Sc4PS4 in I4/m, tetragonal, (110) surface, t_film = 11.5 Å; PBEsol; work function: 3.85 eV
BaCaSn3 in Cmce, (100) surface, ending in half a plane of Sn over Ba2Sn4; r2SCAN; work function: 3.68 eV
Pt2Ga2Al in P-3m1, trigonal, (11-20) surface; r2SCAN; work function: 4.86 eV
Ca2MgRuO6 in P21/c, monoclinic, (010) surface, top layer O, then O; r2SCAN; work function: 5.54 eV
V2FeGe in Ama2, orthorhombic, (011) surface, top layer Fe, then V2Ge; r2SCAN; work function: 4.03 eV
Li2InAl in F-43m, cubic, (110) surface; r2SCAN; work function: 4.09 eV
Sr3YMg4 in P4/mmm, tetragonal, (101) surface, top layer a half-occupied layer of Y, then Mg; r2SCAN; work function: 2.91 eV
CoNi2Si6 in P-3m1, (10-13) surface, no spin; r2SCAN; work function: 4.95 eV
Cr3Si-type Mo3Sn, (111) surface, top layer a half-occupied layer of Mo, then Sn; r2SCAN; work function: 4.20 eV
SmRh3B in Pm-3m, (110) surface, ending in 2 Rh over SmRhB; r2SCAN; work function: 4.09 eV
W2Co3Si in P63/mmc, (10-12) surface, no spin; PBEsol; work function: 4.73 eV
MgPd2Sn2 in Pmmn, (010) surface; r2SCAN; work function: 4.30 eV
ScIr2Ga in P4/mmm, (100) surface, ending in IrGa over ScIr; r2SCAN; work function: 4.88 eV
Sm2Rh3Zn in R-3m, rhombohedral, (01-15) surface; r2SCAN; work function: 3.47 eV
bcc chromium, (110) surface, top layer Cr, then Cr; r2SCAN; work function: 4.66 eV [lab value: Cr (Im-3m): work function 4.6 eV (clean surface)]
L12 CrPt3, (100) surface, top layer 2 Pt, then CrPt; r2SCAN; work function: 5.37 eV